First-principles data

evGW0@r2SCAN run on B3As2Sb [P3m1], -2.25% biaxial strain in the (10-10) plane, other dimensions held finished: computed E_g (direct) = 2.397 eV
DD-r2SCANH run on monoclinic C18H14N2O2Te2 [P2_1/c] finished: computed E_g (direct) = 3.042 eV
GGA-PBEsol run on hexagonal BaCaNH [P6_3mc], +1.2% uniaxial deformation along [0001] finished: computed E_g (direct) = 1.855 eV
HSE06 hybrid DFT run on monoclinic BeCuGaSe3 [Cc] finished: computed E_g (direct) = 2.115 eV
evGW0@PBEsol run on rhombohedral ordered MgSe0.5Te0.5 [R3m] finished: computed E_g (direct) = 3.196 eV
HSE06 hybrid DFT run on monoclinic ordered PbS0.2Se0.8 [C2/m], -1% (001) biaxial strain finished: computed E_g (direct) = 0.757 eV, E_strained − E_unstrained = 1.861 meV/atom, mean in-plane stress σ_∥ (positive = tensile) = -1.041 GPa
MGGAC run on trigonal Ga4AlBAs6 [P3m1] finished: computed E_g (direct) = 0.794 eV
r2SCAN0 run on rhombohedral CdGaSbSe [R3m], -3% (0001) biaxial strain finished: computed E_g (direct) = 1.635 eV
HISS+SOC run on orthorhombic Cd2MgSeTe2 [Imm2] finished: computed E_g (direct) = 1.902 eV
evGW@r2SCAN run on orthorhombic scandium aluminate [Pmc2_1] finished: computed E_g (direct) = 7.192 eV
r2SCAN meta-GGA run on monoclinic Sn2Te5 [C2/m] finished: computed E_g (direct) = 0.670 eV
r2SCAN+rVV10 run on cubic LiHfPtAl [F-43m] finished: computed E_g (direct) = 2.245 eV